compound, symmetry, system, theory, remark, result
orthorhombic ordered Mg0.5Hg0.5Te, "Pmn2_1, #31", at p = 1 GPa, DFT-PBEsol, -, lowest optical phonon at the zone centre (negative if imaginary) 19.69 cm⁻¹
triclinic NaCa3CeV3O13, "P-1, #2", -, r²SCAN+U, -, formation energy -2.98 eV per atom
ScZr2TiO, P4/mmm, -, r²SCAN + SOC, -, "orbital moments (spins along c, Ti) -0.012 μB"
Hf3Al3C5, P63/mmc, -, DFT-r2SCAN, -, interband ε2 (0.5 eV) 0.00; interband ε2 (0.75 eV) 0.00; interband ε2 (1 eV) 0.01; interband ε2 (1.25 eV) 0.33; interband ε2 (1.5 eV) 5.2; interband ε2 (2 eV) 12
NiPt, P2/m, +1% uniaxial strain along [001], PBEsol+DMFT, -, largest lasting moment of a d shell in the paramagnet 0.392 μB; largest instantaneous moment of a d shell 1.065 μB; mass enhancement of the quasiparticles 1.735
tetragonal ordered ZnSe0.2S0.8, "I-4m2, #119", -, DFT-r2SCAN, -, mean longitudinal polar phonon 40 meV
ZnF2 (100)/KLuS2 (10-11), -, -, r²SCAN+rVV10, -, work of separation 1.19 J/m²; shortest distance across 2.11 Å; interface dipole 2.33 eV
orthorhombic K3NbS4, "Pnma, #62", -, r²SCAN and r²SCAN+rVV10, -, highest polar longitudinal frequency 472 cm-1
tetragonal AcNbO4, "I4_1/a, #88", -, DFT-r2SCAN, -, shear modulus 36.2 GPa; Young's modulus 97.8 GPa; Poisson ratio 0.35; density 6.94 g/cm³; hydrostatic bulk modulus 109 GPa; universal anisotropy index 2.3
tetragonal Ba2Pd3AgGa4, "P-4m2, #115", -, DFT-r2SCAN, -, resistivity times mean free path along worst axis 31.8 ×10⁻¹⁶ Ω m²
orthorhombic GeSi5, "Imm2, #44", -1.5% uniaxial deformation along [010], GFN1-xTB (tight binding), -, calculated band gap 0.33 eV
tetragonal aurous chloride, "P4_2/ncm, #138", -, DFT-r2SCAN, -, bulk modulus 12 GPa
tetragonal Mg3Au4Ga, "P4/mmm, #123", -, DFT-r2SCAN, -, mean interband ε2 from 800 to 2500 nm 43
4H-carborundum, -, hydrogen-vacancy pair (H(i)–V(C)), DFT-HSE06, -, transition level above valence band (+3/+1) 0.81 eV; transition level below conduction band (+3/+1) 2.33 eV; transition level above valence band (+1/0) 1.96 eV; transition level below conduction band (+1/0) 1.18 eV; transition level above valence band (0/-1) 2.66 eV; transition level below conduction band (0/-1) 0.48 eV
chalcopyrite copper aluminium disulphide, -, -, Boltzmann equation in r²SCAN+rVV10, -, "share of the lattice thermal conductivity that is tunnelling between modes at 300 K by the Boltzmann equation in r2SCAN 1.63 %; ratio of the best direction's lattice thermal conductivity to the worst's at 300 K by the Boltzmann equation in r2SCAN 1.06; lattice thermal conductivity in its worst direction at 300 K by the Boltzmann equation in r2SCAN 7.25 W/(m K); mean width of the phonons, as a share of their frequency, at 300 K by the Boltzmann equation in r2SCAN 2.20 %; mean lattice thermal conductivity in r2SCAN with dispersion forces at 300 K 7.56 W/(m K)"
rhombohedral HgAsP, "R3m, #160", electrons in the conduction band, r²SCAN + SOC, "The undoped crystal's own electrons and holes change the coefficient by 10 μV/K or more up to 10¹⁸ per cm³ at 600 K and up to 10¹⁹ at 900 K, and the second set's often at heavier doping and lower temperature too. Those values hang on the gap, and on giving electrons and holes the same relaxation time. r2SCAN usually makes a gap too narrow. HSE06 gives these bands a gap of 0.70 eV", Seebeck coefficient at 300 K (doping 1e+18 per cm³) -461 μV/K; Seebeck coefficient at 300 K (doping 1e+19 per cm³) -272 μV/K; Seebeck coefficient at 300 K (doping 1e+20 per cm³) -118 μV/K; Seebeck coefficient at 300 K (doping 1e+21 per cm³) -38 μV/K
La3Pt2Si2N3, I4/mmm, -, DFT-r2SCAN, "metallic, and in good metals electrons carry most of the heat", bulk over shear modulus 2.21; longitudinal sound speed 5.26 km/s; transverse sound speed 2.80 km/s; mean sound speed 3.12 km/s; Debye temperature 360 K; minimum lattice thermal conductivity 0.91 W/(m K)
tetragonal La2Au3ZnIn4, "P-4m2, #115", -, DFT-r2SCAN, -, formation energy -0.64 eV per atom
cubic Hg3Te2Cl2, "I2_13, #199", electrons in the conduction band, r²SCAN + SOC, -, highest power factor over relaxation time (300 K) 10 ×10¹⁰ W/(m K² s); highest power factor over relaxation time (600 K) 28 ×10¹⁰ W/(m K² s); highest power factor over relaxation time (900 K) 48 ×10¹⁰ W/(m K² s)
Ce3EuErN5, Cm, -, DFT-r2SCAN, -, volume 15.9 Å³ per atom
rhombohedral InGeSe, "R-3m, #166", valence-band holes, HSE06 + SOC, -, highest power factor over relaxation time (300 K) 4.7 ×10¹⁰ W/(m K² s); highest power factor over relaxation time (600 K) 12 ×10¹⁰ W/(m K² s); highest power factor over relaxation time (900 K) 19 ×10¹⁰ W/(m K² s)
trigonal InGaSSe, "P3m1, #156", "(0001) in-plane biaxial strain of +1.5%, no out-of-plane cell relaxation", PET-OMAD-S+D3(BJ) (machine-learned potential), -, "energy relative to the unstrained cell 3.736 meV/atom; mean in-plane stress, positive in tension 1.652 GPa"
Pb(SCN)2, C2/c, -, r²SCAN+rVV10, -, isochoric specific heat at 298 K 0.406 J/(g K)
tetragonal cesium sodium scandium chloride, "P4/mmm, #123", "ordering with P4/mmm symmetry, 33% of pairs unlike", DFT-HSE06, -, calculated band gap 3.05 eV
tetragonal Ti3Pt3Ge2Sn, "I-4m2, #119", -, DFT-PBEsol, -, volume 18.0 Å³ per atom
Hf0.37La0.31Al0.25Zr0.07Ox glass, -, -, r²SCAN+rVV10, a learned potential made the glass; this method failed its lab check; its conductivities tend to be low, Allen-Feldman thermal conductivity (600 K) 0.904 W/(m K)
trigonal BaMgAu2Ga2, "P-3m1, #164", -, DFT-r2SCAN, -, field gradient Vzz (Ba) -7.88 ×10²¹ V/m²; field gradient's asymmetry (Ba) 0.00; quadrupole coupling size (Ba) 45.0 MHz; highest NQR line (Ba) 22.5 MHz; field gradient Vzz (Mg) 0.86 ×10²¹ V/m²; field gradient's asymmetry (Mg) 0.00
monoclinic CdH3SI3, "Pm, #6", -, r²SCAN+rVV10, -, energy above hull 40 meV/atom; cohesive energy 2.29 eV/atom; density 3.84 g/cm³; formation energy with spin-orbit coupling -0.309 eV/atom
trigonal CsSmMo2O8, "P-3m1, #164", -, DFT-r2SCAN, -, electron density of states mass 2.5 m_e; effective density of conduction states at 300 K 9.9e+19 per cm³; distance to the next conduction band 0.00 eV; hole mass 5.0 m_e; hole density of states mass 12 m_e; effective density of valence states at 300 K 1.1e+21 per cm³
Ga7P6Sb, R3m, -, DFT-r2SCAN, -, lattice constant a 3.921 Å; lattice constant c 67.41 Å; density 4.416 g/cm³; mean distance to the nearest neighbour 2.374 Å
indium-oxygen glass (40 at.% In and 60 at.% O), -, nickel interstitial, DFT-HSE06, this method missed its lab check; a learned potential made the glass; only 2 of 6 sites gave a value, standard deviation over sites of the vertical level above valence band (charge +1 to +2) 0.00 eV
monoclinic Ca3Zn2Bi4, "C2/m, #12", -, r²SCAN+rVV10, -, elastic constant (C46) 5.4 GPa